Simulation summary

r²SCAN+rVV10 run on C10H4O2S4 (No. 2) finished: average electron effective mass = 3.50 m_e
r2SCAN run on Nb2RhZn (Pmmm) finished: intraband plasma frequency = 5.93 eV, r.m.s. Fermi speed = 6.02 ×10⁵ m/s, ρ·λ = 9.07 ×10⁻¹⁶ Ω m², smallest intraband plasma frequency = 5.73 eV, largest principal value of ω_p = 6.10 eV, electrical resistivity times electron mean free path (ρ·λ) for transport along the best axis = 8.47 ×10⁻¹⁶ Ω m²
r2SCAN run on CsZn2SnP3 (No. 131) finished: atomic volume = 24.4 Å3/atom
r2SCAN run on InGa2N3 (No. 36) finished: n_a = 2.467, n_b = 2.469, refractive index for light polarized along the c axis = 2.496
r²SCAN+rVV10 shifted to the HSE06 gap run on KScP2Se7 (No. 5) finished: computed optical absorption onset relative to E_g = 0.03 eV, direct absorption edge (α = 10 μm⁻¹) = 2.75 eV, absorption coefficient at 589 nm from direct transitions = 0.00 per μm, theoretical maximum power conversion efficiency of a 0.5 μm thick solar cell from direct absorption = 15.9 %
r²SCAN+U+rVV10 shifted to the HSE06 gap run on TlFeBr4 (Pnna) finished: computed optical absorption onset relative to E_g = 0.08 eV, direct absorption edge (α = 10 μm⁻¹) = 2.84 eV, absorption coefficient at 589 nm from direct transitions = 0.00 per μm, theoretical maximum power conversion efficiency of a 0.5 μm thick solar cell from direct absorption = 8.2 %
r²SCAN+rVV10 run on Mn(O2)F4 (No. 2) finished: spontaneous magnetization = 0.66 T, P(E_F) = 100 %
PBEsol run on AgCuAsO4 (I-4), +1.5% shear strain between [100] and [001] finished: maximum local spin moment = 0.508 μ_B, strain energy E_s = 0.209 meV/atom, τ = 0.339 GPa
r²SCAN+D4 run on Cu2WS7 (No. 8) finished: modulus of rigidity (G) = 11 GPa, tensile modulus = 28 GPa
r²SCAN+rVV10 run on Fm-3m CsF(110) on F-43m CdSe(110), fit 3 finished: work of separation = 0.665 J/m^2, shortest distance across the interface = 2.26 Å, interfacial dipole shift = -2.52 eV
r²SCAN+rVV10 run on Ag2BiXeF11 (No. 15) finished: ρ = 5.42 g cm⁻³, energy relative to competing phases = 33 meV/atom, cohesive energy = 2.72 eV per atom
r2SCAN run on Ti2NbC (No. 166) finished: absorption cross section per unit volume of a small sphere in water from 400 to 700 nm = 13 μm²/μm³, absorption cross section per unit volume of a small sphere in water from 700 to 1350 nm = 5.6 μm²/μm³